Calculated properties

With r²SCAN, we obtain for the (10-11) surface plane of Ti2InN MAX phase (N termination above In and, on the other side, In termination above Ti) an avg. surface energy γ_s of 1.71 J m⁻² and an average isotropic surface stress (positive = tensile) of 1.4 N/m.

With r²SCAN, we obtain for the (110) surface plane of Pr9Ga4 in I4/m, no. 87 (half a plane of Ga termination above Pr and Pr and, on the other side, half a plane of Ga termination above Pr) an avg. surface energy γ_s of 1.01 J m⁻² and an average isotropic surface stress (positive = tensile) of 0.9 N/m.

With r²SCAN, we obtain for the (111) surface plane of MgInCr4Se8 in F-43m, no. 216 (Cr termination above Mg and, on the other side, In termination above 3 Se) an avg. surface energy γ_s of 0.61 J m⁻² and an average isotropic surface stress (positive = tensile) of 0.0 N/m.

Calculations on the (010) surface plane of Sc7AsS5 in Cmcm, no. 63 (2 Sc termination above 2 S and, on the other side, 2 Sc termination above 2 Sc and As) with r²SCAN yield an avg. surface energy γ_s of 1.33 J m⁻² and an average isotropic surface stress (positive = tensile) of 0.1 N/m.

With r²SCAN, we obtain for the (101) surface of Ag2AlBS4 in I-4 (ending in Ag over S and, on the other side, ending in S over B) an avg. surface energy γ_s of 0.37 J m⁻² and an average isotropic surface stress (positive = tensile) of 0.3 N/m.

With r²SCAN, we obtain for the (001) surface of Ca2PdAuAl4 in Amm2 (ending in Ca over 2 Al and Pd and, on the other side, ending in Ca over 2 Al and Au) an avg. surface energy γ_s of 0.90 J m⁻² and an average isotropic surface stress (positive = tensile) of 0.2 N/m.

With r2SCAN+rVV10, we obtain for the (001) surface of Ga2AlSb3 in I-4m2 (ending in half a plane of Ga over Sb and Ga and, on the other side, ending in half a plane of Ga over Sb and Al) an avg. surface energy γ_s of 0.86 J m⁻², a depth of empty surface states below the conduction band minimum of 0.42 eV and an average isotropic surface stress (positive = tensile) of 0.3 N/m.

Calculations on the (100) surface plane of SrLaRh4 in F-43m, no. 216 (Sr termination above 2 Rh and, on the other side, 2 Rh termination above La) with r²SCAN yield an avg. surface energy γ_s of 1.53 J m⁻² and an average isotropic surface stress (positive = tensile) of 2.4 N/m.

With r²SCAN, we obtain for the (100) surface plane of Sr4Ca5 in I4/mmm, no. 139 (Sr2Ca termination above 2 Ca and, on the other side, 2 Ca termination above Sr) an avg. surface energy γ_s of 0.49 J m⁻² and an average isotropic surface stress (positive = tensile) of 0.2 N/m.

Calculations on the (101) surface of BeCdGe2As4 in I-4 (ending in half a plane of Cd over As) with r²SCAN yield an avg. surface energy γ_s of 0.80 J m⁻² and an average isotropic surface stress (positive = tensile) of 0.7 N/m.

Calculations on the (101) surface plane of TmNi2B2C in I4/mmm, no. 139 (Tm termination above Ni and, on the other side, Ni termination above B) with r²SCAN yield an avg. surface energy γ_s of 2.52 J m⁻² and an average isotropic surface stress (positive = tensile) of 1.0 N/m.

Calculations on the (111) surface plane of Ti2VIr in Ama2, no. 40 (TiV termination above 2 Ti and, on the other side, TiV termination above 2 Ir) with r²SCAN yield an avg. surface energy γ_s of 2.46 J m⁻² and an average isotropic surface stress (positive = tensile) of 0.4 N/m.